HSE06 gives orthorhombic MgCd3In2Bi2 [No. 69] (remark: doubtful: the cell and its end members may not have kept one structure) a Mg2InBi–Cd2InBi mixing energy (P4/mmm endmembers as reference) of -12.02 meV/atom.